DFT results

tetragonal CoPt [No. 129]
functional: PET-OMat-S (machine-learned potential)
cell volume V: 53.51 Å³
number of formula units Z: 2

cubic Cd₄SnSiO₈ [No. 216]
functional: r2SCAN
unit cell volume (56 atoms): 716.9 Å³

tetragonal Mg₄Ga₅Sn [No. 123]
functional: r2SCAN
unit cell volume (10 atoms): 194.6 Å³

cubic BaSrScTiO₆ [No. 216]
functional: OFR2
conventional cell volume: 524.0 Å³
number of formula units Z: 4

cubic SrPtPb [No. 198]
functional: PBEsol
unit cell volume: 352.3 Å³
number of formula units Z: 4

CdPtBr6 [R-3m]
functional: PBE+D3(BJ)
conventional cell volume (hexagonal axes, Z = 3): 819.7 Å³

trigonal K₂SrPbSn₂O₇ [No. 143]
functional: vdW-DF3-opt1
conventional cell volume: 260.1 Å³
number of atoms in the cell: 13

trigonal HfMo₂Si₃C₆ [No. 156]
functional: r2SCAN
unit-cell volume (Z = 1): 144.9 Å³
volume per atom: 12.08 Å³

RuMn3Te8 [R-3]
functional: PBEsol
volume of the conventional unit cell (hexagonal axes, Z = 3): 763.8 Å³

L12 LaPd₃ [No. 221]
functional: r2SCAN
cell volume (4 atoms): 74.25 Å³

monoclinic KSr₅Ca₅GdZn₆Bi₁₂ [No. 8]
functional: r²SCAN+rVV10
volume of the unit cell: 1857 Å³
number of formula units Z: 2
volume per atom: 30.95 Å³

TiPtSi4 [Amm2]
functional: PBEsol
unit-cell volume (Z = 2): 168.2 Å³
volume per atom: 14.02 Å³

monoclinic Ba₅Ru₂O₉(O₂) [No. 15]
functional: r²SCAN+rVV10
unit cell volume (72 atoms): 1097 Å³

Nb2WVS8 [Pmm2]
functional: r²SCAN+D3(BJ)
unit-cell volume (Z = 1): 224.2 Å³

monoclinic BeCdHg₄Zn₂Te₈ [No. 8]
functional: PBEsol
unit cell volume: 996.4 Å³
number of atoms in the cell: 32

tetragonal MgHgZn₂S₄ [No. 121]
functional: r2SCAN
conventional cell volume: 348.0 Å³
number of atoms in the cell: 16
volume per atom: 21.75 Å³